Simulation summary

MgGeNSb in P3m1
functional: r2SCAN
cell volume V (Z = 1): 82.82 Å³
volume per atom: 20.71 Å³

rutile TiO2 in P42/mnm
functional: MS-PBEl
cell volume V (6 atoms): 64.04 Å³

Li2Cs2SeTe in P4mm
functional: PET-OMAD-S (machine-learned potential)
cell volume V (6 atoms): 184.5 Å³
volume per atom: 30.76 Å³

cinnabar-type HgSe
functional: PET-OMAD-S+D3(BJ) (machine-learned potential)
cell volume V (6 atoms): 142.3 Å³

ReW7Lu16O47N in P1
functional: r2SCANh
cell volume V (Z = 1): 856.1 Å³

NiSBr in Pmmn
functional: rev-vdW-DF2
cell volume V: 119.3 Å³
number of atoms in the cell: 6

potassium iodide KI in Pm-3m
functional: vdW-DF3-opt2
cell volume V (2 atoms): 75.18 Å³

Zr2SSe3 in P-3m1
functional: r2SCAN+rVV10
cell volume V: 299.9 Å³
number of atoms in the cell: 12

potassium copper chromium fluoride KCuCrF6 in P4mm
functional: r2SCAN+U
cell volume V (Z = 1): 125.3 Å³

silver copper bromide AgCuBr6 in R-3
functional: r2SCAN
cell volume V (hexagonal axes, Z = 3): 647.9 Å³
volume per atom: 26.99 Å³

GaIn4NAs4 in I-4m2
functional: PBEsol
cell volume V: 481.8 Å³
number of atoms in the cell: 20

MS2-LiB in P63/mmc
functional: PBE
cell volume V (8 atoms): 90.72 Å³

Sr4Zn2SbAsBi2 in Cm
functional: PET-OMat-S (machine-learned potential)
cell volume V (20 atoms): 662.2 Å³

cobalt nickel phosphide CoNiP in P4/nmm
functional: r2SCAN+rVV10
cell volume V: 65.13 Å³
number of formula units Z: 2

barium thulium oxide BaTm2O4 in P21/m
functional: PBE
cell volume V: 249.1 Å³
number of atoms in the cell: 14

calcium aluminum bismuth oxide Ca2AlBiO6 in Fm-3m
functional: r2SCAN
cell volume V: 481.5 Å³
number of atoms in the cell: 40

cubic Ni4N
functional: PBEsol
cell volume V (Z = 1): 49.50 Å³

alpha-GeTe in R3m
functional: r2SCANh
cell volume V (hexagonal axes, Z = 3): 168.7 Å³

silver lithium aluminum telluride AgLiAl2Te4 in I-4
functional: r2SCAN
cell volume V: 486.1 Å³
number of atoms in the cell: 16
volume per atom: 30.38 Å³

sodium indium sulfide NaInS2 in I-42d
functional: r2SCAN
cell volume V: 422.4 Å³
number of formula units Z: 4
volume per atom: 26.40 Å³

SnGeS2 in P21/m
functional: r2SCAN+rVV10
cell volume V: 183.2 Å³
number of formula units Z: 2

CdHCl3 in P21/m
functional: r2SCAN+rVV10
cell volume V (10 atoms): 218.7 Å³

RuCoNi2Al5 intermetallic in Pmm2
functional: SevenNet-0 (machine-learned potential)
cell volume V (Z = 1): 133.2 Å³

Sr3La2Pt4Zn2 in P-3m1
functional: r2SCAN+rVV10
cell volume V (Z = 1): 296.4 Å³